chalcopyrite AgGaS2 [I-42d], at 300 K; DFT (r2SCAN); median heat-carrier MFP: 14 nm; median vg of heat-carrying phonons: 1.6 km s⁻¹; median lifetime of heat-carrying phonons: 8.4 ps